Calculated properties

CsSb2S4 (P-1), electrons; r2SCAN+SOC; peak relaxation-time-normalized power factor at 300 K 6.1 ×10¹⁰ W/(m K² s); peak relaxation-time-normalized power factor at 600 K 14 ×10¹⁰ W/(m K² s); peak relaxation-time-normalized power factor at 900 K 20 ×10¹⁰ W/(m K² s)